First-principles data

Crystal & Space group & System & Theory & Remark & Result \\
\hline
ErSH & P-6m2 & - & SevenNet-l3i5 (machine-learned potential) & without LO-TO splitting & highest-frequency Γ mode without LO–TO splitting 1447 cm⁻¹ \\
GaCoMn2 & Imm2 & at T = 600 K & r²SCAN & - & frequency at 50% cumulative lattice thermal conductivity 115 cm⁻¹; frequency at 90% cumulative lattice thermal conductivity 204 cm⁻¹ \\
Ba4GeN4 & P-1 & - & r²SCAN & - & electron DOS mass m_de 1.5 m₀; effective density of states at the conduction band edge at 300 K 4.6e+19 per cm³; gap to the next-higher conduction band 0.09 eV; hole effective mass 2.8 m₀; hole DOS effective mass 4.8 m₀; N_V (300 K) 2.6e+20 per cm³ \\
CaSb3 & P-1 & - & r²SCAN+rVV10 & - & elastic stiffness C11 81.0 GPa; elastic stiffness C12 15.6 GPa; elastic stiffness C13 16.6 GPa; elastic stiffness C22 85.8 GPa; elastic stiffness C23 15.4 GPa; elastic stiffness C33 75.5 GPa \\
CrOF & Cmcm & - & r²SCAN+U+rVV10 and HSE06 & - & static dielectric constant ε_0 6.1 \\
Zn3PbTeSSe2 & Cm & - & r²SCAN & - & cell length a 8.116 Å; cell length b 8.521 Å; cell parameter along the c axis 6.028 Å; crystal density 5.793 g/cm3; mean nearest-neighbor separation 2.499 Å; conventional unit cell angle β 97.52 deg \\
Nb4KO6 & P4/mmm & - & r²SCAN & - & ε_2^inter(0.5 eV) 4.2; ε_2^inter(0.75 eV) 5.2; ε_2^inter(1 eV) 7.3; ε_2^inter(1.25 eV) 8.0; ε_2^inter(1.5 eV) 9.3; ε_2^inter(2 eV) 13 \\
Hf4IrAu & P4/mmm & - & r²SCAN & - & modulus of elasticity in shear 63.2 GPa; tensile modulus 167 GPa; Poisson's coefficient ν 0.32; crystal density 15.6 g/cm3; bulk modulus 157 GPa; A_U 0.63 \\
Ti2Se & C2/m & - & r²SCAN & - & Ti 3d PDOS at E_F (states/eV/Ti atom) 0.80; Se 4p PDOS at E_F (states/eV/Se atom) 0.068 \\
Ag2FeF8 & P-3m1 & - & r²SCAN+U & - & ΔH_f -1.62 eV/atom \\
ZnHg3STe3 & R3m & (11-20) in-plane biaxial strain of +2.4%, no out-of-plane cell relaxation & Stillinger-Weber (force field) & - & minimum optical phonon frequency ω_min at the Γ point (imaginary modes negative) 55.30 cm⁻¹ \\
Rh2FeMg & P4/mmm & - & r²SCAN & - & worst-axis ρ_0λ 16.5 ×10⁻¹⁶ Ω m²; degree of transport spin polarisation 36 % \\